amorphous hafnium lanthanum silicon oxide (La/(Hf+La+Si) = 0.25, Si/(Hf+La+Si) = 0.23); r²SCAN+rVV10 (remark: a learned potential made the glass); volumetric mass density 7.010 g/cc; E 105 GPa; ⟨CN_cation⟩ 5.93; average bond distance 2.150 Å; formation energy relative to the pure elements -3.58 eV/atom